Simulation summary

PET-OMAD-S (machine-learned potential) run on hexagonal ZrHfCSe (space group P-6m2, No. 187) finished: unit cell volume = 125.7 Å³, number of formula units Z = 2
HSE06 run on Ag2InGaO4 (space group P2/m) finished: unit cell volume = 107.0 Å³, number of atoms in the cell = 8, volume per atom = 13.38 Å³
PET-MAD-S 1.6 (machine-learned potential) run on La2AgCu (space group Pmn21) (remark: doubtful: it relaxed to a cell whose proportions differ from the given one's by over 8%) finished: cell volume = 212.8 Å³, number of formula units Z = 2
PBE+U run on BaGdMn4O7 (space group Cmc21) finished: volume of the conventional unit cell (Z = 4) = 803.4 Å³, volume per atom = 15.45 Å³
PET-OMat-S (machine-learned potential) run on monoclinic Pd2LaCaAs2 (space group C2/m, No. 12) finished: unit-cell volume = 267.4 Å³, number of atoms in the cell = 12
r2SCAN0 run on cubic Ti2Dy2O7 (space group Fd-3m, No. 227) finished: conventional cell volume (88 atoms) = 1009 Å³
PBEsol run on CaAl2Te4 (space group Cccm) finished: unit cell volume = 852.0 Å³, number of formula units Z = 4, volume per atom = 30.43 Å³
r2SCAN run on tetragonal PoGa2Se4 (space group I4/m, No. 87) finished: unit cell volume = 387.4 Å³, number of formula units Z = 2
LDA run on ScIn2P2Bi (space group P-6m2) finished: unit cell volume (Z = 1) = 170.4 Å³
LDA run on PdPbBr6 (space group R-3m) finished: cell volume V (hexagonal axes, Z = 3) = 682.6 Å³
PET-OMat-S (machine-learned potential) run on tetragonal AuLa2Sb (space group P4/mmm, No. 123) finished: conventional cell volume (4 atoms) = 116.0 Å³, volume per atom = 29.00 Å³
r2SCAN run on Cs2BiVO6 (space group Pnma) finished: unit cell volume (40 atoms) = 804.4 Å³
r2SCAN run on ErFe2B2 (space group I4/mmm) finished: unit cell volume = 113.4 Å³, number of formula units Z = 2
PET-OMAD-S (machine-learned potential) run on NaYO2 (space group R3m) finished: conventional cell volume (hexagonal axes, Z = 3) = 170.0 Å³, volume per atom = 14.17 Å³
r2SCAN run on OsAsSe (space group P21/c) finished: cell volume = 214.3 Å³, number of atoms in the cell = 12
r2SCAN run on orthorhombic MnBaSbAs (space group Imm2, No. 44) finished: unit cell volume (16 atoms) = 450.7 Å³
r2SCAN run on rhombohedral Sn3SbO4F3 (space group R3, No. 146) finished: cell volume V (hexagonal axes, Z = 3) = 585.6 Å³
r2SCAN run on NiGe (space group I4/mmm) finished: conventional cell volume = 110.1 Å³, number of formula units Z = 4
PBE run on orthorhombic SnNiCuAg (space group Pmm2, No. 25) finished: conventional cell volume = 127.0 Å³, number of atoms in the cell = 8
r2SCAN run on trigonal Pb2SrBa3O6 (space group P-3m1, No. 164) finished: unit-cell volume = 247.0 Å³, number of formula units Z = 1
PBEsol run on NaLi2Sc3N3Cl3 (space group Cm) finished: conventional cell volume = 352.0 Å³, number of atoms in the cell = 24, volume per atom = 14.67 Å³
PBE run on monoclinic Sn2GeSi (space group C2/m, No. 12) finished: cell volume = 461.3 Å³, number of formula units Z = 4
PET-OMat-S (machine-learned potential) run on MnFeAl3 (space group Cmcm) finished: conventional cell volume (Z = 4) = 255.2 Å³, volume per atom = 12.76 Å³
MACE-MPA-0 (machine-learned potential) run on Nb2Zn (space group P4/nmm) finished: unit cell volume = 103.5 Å³, number of formula units Z = 2, volume per atom = 17.26 Å³